Computed values

cubic Ba4V7O16 [I-43m, No. 217] by PBE+U => conventional cell volume (Z = 2) 1090 Å³
orthorhombic ScMn10Si2 [Cmcm, No. 63] by r2SCAN meta-GGA => cell volume V 730.6 Å³, number of atoms in the cell 52